First-principles data

## Hf$_2$PN (P6$_3$/mmc, #194)
r2SCAN results
field gradient Vzz (Hf): -2.77 ×10²¹ V/m²
field gradient's asymmetry (Hf): 0.00
quadrupole coupling size (Hf): 226 MHz
highest NQR line (Hf): 48.4 MHz
field gradient Vzz (P): 0.62 ×10²¹ V/m²
field gradient's asymmetry (P): 0.00

## LuAG (Al$_5$Lu$_3$O$_{12}$), Lu self-interstitial, growth conditions most conducive to defect formation
r2SCAN with HSE06 band edges results
remark: further charges may be stable
formation energy with Fermi level in mid gap: 4.48 eV

## La10Se19 (P42/n)
r2SCAN+rVV10 results
mean electron effective mass: 0.44 electron masses

## GaZnCuRh (Pmmm, #47)
r2SCAN results
volume: 13 Å³ per atom

## NbHfN (Cmmm, #65)
r2SCAN+SOC results
density of states within about 0.2 eV of the Fermi level: 0.522 states/eV per atom

## Cr2Ru5Rh5 (Pmmm)
rVV10 results
calculated band gap: 0.0 eV

## AlCdBa (I4/mmm, #139), with the lattice vectors of BaMgAl
PET-OMAD-S (machine-learned potential) results
lowest optical phonon at the zone centre (negative if imaginary): 58.08 cm⁻¹

## CrMn2Ru (P4/mmm)
r2SCAN results
states at the Fermi level: 0.30 per eV per atom